Calculated properties

Ni4Ag in C2/m by r2SCAN → conventional cell volume 119.7 Å³, number of atoms in the cell 10
tungsten disulphide in R$\bar{3}$m, rhombohedral by GFN1-xTB (tight binding) → cell volume (hexagonal axes) 148.2 Å³, number of atoms in the cell 9, volume per atom 16.47 Å³
HfN$_8$Si$_5$ in Pm, monoclinic by GFN1-xTB (tight binding) → unit-cell volume (14 atoms) 168.4 Å³
Cu$_5$LaOP in I4/mmm, tetragonal by r²SCAN+rVV10 → unit cell volume (32 atoms) 452.8 Å³, volume per atom 14.15 Å³
ordered Cs$_{0.5}$Rb$_{0.5}$O$_3$ in I4/mcm, tetragonal by r²SCAN+rVV10 → unit cell volume (32 atoms) 611.8 Å³
ordered Mg$_{0.5}$Zn$_{0.5}$GeO$_3$ in R3, rhombohedral by rigid-ion Morse (force field) → unit cell volume (hexagonal axes, 30 atoms) 294.8 Å³
TaCo3Ga2 in P4/mmm by r2SCAN → volume of the conventional unit cell (6 atoms) 76.02 Å³
AlMgNi$_2$ in P4/mmm, tetragonal by HSE06 → unit cell volume 50.98 Å³, number of formula units Z 1, volume per atom 12.75 Å³
HfS$_6$TiZr in P312, trigonal by optB88-vdW → unit cell volume 190.7 Å³, number of formula units Z 1
IrMg$_2$Rh in Imm2, orthorhombic by PBE → cell volume 124.9 Å³, number of formula units Z 2, volume per atom 15.61 Å³
Au$_2$CrFeO$_4$ in R$\bar{3}$m, rhombohedral by r²SCAN+U → volume of the unit cell (hexagonal axes, 24 atoms) 294.7 Å³
O$_9$Pb$_3$Ti$_2$Zr in P4/mmm, tetragonal by SevenNet-l3i5 (machine-learned potential) → unit cell volume 200.9 Å³, number of formula units Z 1
AlAu$_6$La$_2$ in P$\bar{3}$m1, trigonal by PET-MAD-S 1.6 (machine-learned potential) → cell volume V (9 atoms) 194.0 Å³, volume per atom 21.55 Å³
AlBr$_2$Cl$_4$Sc in P$\bar{1}$, triclinic by PBE → volume of the conventional unit cell (Z = 1) 200.1 Å³
SrAuZn2Ga in I4mm by MACE-MPA-0 (machine-learned potential) → unit cell volume 216.0 Å³, number of atoms in the cell 10
Cu3In in Immm by r2SCAN → cell volume 110.6 Å³, number of formula units Z 2, volume per atom 13.82 Å³